Calculated properties

r2SCAN meta-GGA gives Ga4O3 (P21/c) an enthalpy of formation of -1.5 eV/atom.
DFT (PBEsol) gives B3Al3As2Sb4 (P3m1) an enthalpy of formation of 0.4 eV/atom.
HSE06 hybrid DFT predicts that Ca3MoO6 (C2/m) has an enthalpy of formation of -2.7 eV/atom.
r2SCAN meta-GGA gives KPdP (P213) an enthalpy of formation of -0.6 eV/atom.
BLYP predicts that RhNiCuAl3 (Amm2) (remark: doubtful: it includes the strain energy of another functional's geometry) has an enthalpy of formation of -0.5 eV/atom.
r²SCAN+rVV10 gives C4H10CaN2O5 (P-1) an enthalpy of formation of -0.9 eV/atom.
DFT-LDA gives CuIn5S4Se4 (P-42m) (remark: doubtful: it includes the strain energy of another functional's geometry) an enthalpy of formation of -0.5 eV/atom.
r²SCAN+rVV10 predicts that CuGaGeP3 (P4/nmm) has an enthalpy of formation of 0.0 eV/atom.
r²SCAN+U predicts that Ra2CeUO6 (Fm-3m) has an enthalpy of formation of -3.5 eV/atom.
r²SCAN+rVV10 gives LuHI2 (P63/mmc) an enthalpy of formation of -1.3 eV/atom.
In experiments on BaAl2O4 (hexagonal, P63), the formation enthalpy is -2324.2 kJ/mol (298 K). r2SCAN meta-GGA predicts that high-temperature hexagonal barium monoaluminate has an enthalpy of formation of -3.3 eV/atom.
r²SCAN+D4 predicts that YSBr (Pmmn) has an enthalpy of formation of -2.3 eV/atom.